DFT results

compound; space group; method; r2SCAN-calculated adhesion work of the interface with (0001) sapphire [J m⁻²]; interface energy γ_int on (0001) sapphire from r²SCAN [J m⁻²]; wetting ratio on sapphire(0001) (r2SCAN)
cubic Re2TaHf; No. 225; DFT (r2SCAN); 1.35; 3.64; 0.22